Calculated properties

When monoclinic CrGaO3 [P2_1/m, monoclinic] is calculated with r²SCAN+U, the magnetization M is 0.00 μB per atom.
We ran DFT-HSE06 on monoclinic ZrHfPb2O6 [Cm, monoclinic] and found that its magnetization M is 0.00 μB per atom.
We ran r²SCAN+rVV10 on CeNiBi [P63/mmc] and found that its magnetization M is 0.34 μB per atom.
When InTaS3I [Pca21] is calculated with r²SCAN+rVV10 (remark: the magnetic order is undecided), the magnetization M is 0.11 μB per atom.